Sr5In2Sn (space group I4/mcm)
functional: r²SCAN
DOS at the Fermi level: 0.65 per eV per atom

Al2Mg5 (space group Ibam, no. 72)
functional: r²SCAN
DOS at the Fermi level: 0.37 per eV per atom

La3Sn2Zn4 (space group C2/m, no. 12)
functional: r²SCAN
DOS at the Fermi level: 0.45 per eV per atom

Ni7Pd (space group P-6m2, no. 187)
functional: r²SCAN
DOS at the Fermi level: 1.37 per eV per atom

NiPd2Pt (space group P4/mmm, no. 123)
functional: r²SCAN
DOS at the Fermi level: 0.78 per eV per atom

HfSn6Ta6 (space group P6/mmm, no. 191)
functional: r²SCAN
DOS at the Fermi level: 0.39 per eV per atom

Ti6VRh5 (space group Immm)
functional: r²SCAN
DOS at the Fermi level: 0.65 per eV per atom

AgAuBiTe3 (space group P2_1/m, no. 11)
functional: r²SCAN+rVV10
DOS at the Fermi level: 0.43 per eV per atom

Hf2NZr (space group Pnna, no. 52)
functional: r²SCAN
DOS at the Fermi level: 0.40 per eV per atom

Al3CaNi2 (space group P6/mmm, no. 191)
functional: r²SCAN
DOS at the Fermi level: 0.42 per eV per atom

Fe5Al (space group Cmmm)
functional: r²SCAN
DOS at the Fermi level: 0.67 per eV per atom

Ti2Zn17 (space group R-3m, no. 166)
functional: r²SCAN
DOS at the Fermi level: 0.32 per eV per atom

PSbSc4Te2 (space group P2/m, no. 10)
functional: r²SCAN
DOS at the Fermi level: 0.50 per eV per atom

As2PdSb (space group C2/m, no. 12)
functional: r²SCAN
DOS at the Fermi level: 0.34 per eV per atom

CrFe5Ni6 (space group C2/m)
functional: r²SCAN
DOS at the Fermi level: 0.57 per eV per atom

chromium metal (Cr) (space group Pm-3n, no. 223)
functional: r²SCAN
DOS at the Fermi level: 0.46 per eV per atom

La5Se8Sr (space group I-4, no. 82)
functional: r²SCAN+rVV10
DOS at the Fermi level: 0.60 per eV per atom

Ca3Cu7Ga2 (space group R-3m)
functional: r²SCAN
DOS at the Fermi level: 0.42 per eV per atom

CuSe5Y6 (space group C2/m, no. 12)
functional: r²SCAN
DOS at the Fermi level: 0.31 per eV per atom

TaRhB2 (space group Pnma)
functional: r²SCAN
DOS at the Fermi level: 0.46 per eV per atom

P2Pd8S (space group C2/m, no. 12)
functional: r²SCAN
DOS at the Fermi level: 0.52 per eV per atom

Cu2TiSn (space group P4/mmm)
functional: r²SCAN
DOS at the Fermi level: 0.42 per eV per atom

Ba4Ga3Ir (space group Pmm2, no. 25)
functional: r²SCAN
DOS at the Fermi level: 0.79 per eV per atom

GaNNb2 (space group P6_3/mmc, no. 194)
functional: r²SCAN
DOS at the Fermi level: 0.28 per eV per atom